{"formula": "hexagonal Al2FeZr3Hf3", "sg": "P-62m, No. 189", "xc": "r2SCAN + spin-orbit coupling", "magnetic anisotropy constant K [MJ/m³]": 0.68, "magnetocrystalline energy [meV per magnetic atom]": 0.76}
{"formula": "Sc2MoN", "sg": "R-3m", "xc": "DFT (r2SCAN)", "mean atomic volume [A^3/atom]": 15.2}
{"formula": "GdSnO", "sg": "P4/nmm", "xc": "DFT (r2SCAN)", "formation energy per atom [eV per atom]": -2.31}
{"formula": "film of Sc3Ca on amorphous HfO2", "xc": "DFT (r2SCAN)", "remark": "a learned potential made the glass", "Φm of the separated electrode [eV]": 2.98, "unrelaxed interfacial separation energy per unit area [J m-2]": 3.82}